[HSE06 hybrid DFT] actinium mercury plutonium oxide (Ac2HgPuO8) (P2/m): theoretical band gap = 1.76 eV